DFT results

PET-MAD-S 1.6 (machine-learned potential) gives Na2SrSnTe4 [I-42m] a unit-cell volume (Z = 2) of 519.8 Å³ and a volume per atom of 32.49 Å³. PBEsol gives TaNb [Pm-3m] a volume of the conventional unit cell of 35.16 Å³ and a number of formula units Z of 1. r2SCAN+rVV10 gives monoclinic Bi2In4S9 [P21/m] a cell volume (30 atoms) of 704.4 Å³. r²SCAN predicts that Ni5PdSbTe2 [I4mm] has a volume of the conventional unit cell (Z = 2) of 291.1 Å³. r²SCAN predicts that tetragonal Ba2CoAuN [P4/mmm] has a unit cell volume of 116.9 Å³ and a number of formula units Z of 1. PBEsol predicts that orthorhombic SrBiF6 [Cmme] has a conventional cell volume of 478.4 Å³, a number of atoms in the cell of 32 and a volume per atom of 14.95 Å³. OFR2 predicts that wurtzite CdSe [P63mc] has a conventional cell volume of 112.5 Å³ and a number of formula units Z of 2. PBEsol predicts that rhombohedral H3Cu2O3Cl [R-3m] has a cell volume (hexagonal axes) of 558.4 Å³ and a number of atoms in the cell of 54. PBEsol gives PdRu7Si4 [I-42m] a unit-cell volume (24 atoms) of 347.3 Å³. HSE06 predicts that rhombohedral Hf2NiAl3 [R-3m] has a volume of the conventional unit cell (hexagonal axes, Z = 3) of 291.7 Å³. PBEsol predicts that Mg6ZnAl [P4/mmm] has a unit cell volume (Z = 1) of 161.2 Å³. PBE gives triclinic K2S2O7 [P1] a unit cell volume (Z = 1) of 195.1 Å³ and a volume per atom of 17.74 Å³. PBEsol gives HoAu3 [Pmmn] a cell volume V of 151.0 Å³ and a number of formula units Z of 2. HSE06 gives monoclinic Ca4PBr5 [C2/m] a cell volume V (Z = 2) of 625.4 Å³ and a volume per atom of 31.27 Å³. PBEsol+D3(BJ) predicts that cubic KO4Cl [F-43m] has a cell volume V (24 atoms) of 389.5 Å³. MACE-MPA-0 (machine-learned potential) gives rhombohedral TaNb3CP3 [R3m] a volume of the conventional unit cell (hexagonal axes) of 358.5 Å³ and a number of formula units Z of 3. r²SCAN predicts that Ca6HfS8 [Fm-3m] has a unit cell volume of 1442 Å³ and a number of formula units Z of 4. rigid-ion Morse (force field) predicts that Ruddlesden-Popper Ba2SnO4 has a cell volume (Z = 2) of 229.1 Å³. PBEsol predicts that orthorhombic MnGeSb2O8 [Cmmm] (remark: not the ground state) has a unit cell volume (Z = 2) of 267.1 Å³ and a volume per atom of 11.13 Å³. r2SCAN+rVV10 predicts that monoclinic Al2Te3 [Cc] has a unit-cell volume (20 atoms) of 634.4 Å³. r²SCAN gives Li3MgPtAu3 [R-3m] a conventional cell volume (hexagonal axes) of 360.0 Å³ and a number of formula units Z of 3. LDA gives AuAgBr6 [P312] a cell volume of 202.3 Å³ and a number of formula units Z of 1. r2SCAN+U+rVV10 predicts that BeCrF4 [C2/c] has a unit cell volume (Z = 4) of 302.4 Å³ and a volume per atom of 12.60 Å³. OFR2 predicts that CuAu-type NbIr has a unit cell volume of 31.29 Å³ and a number of atoms in the cell of 2.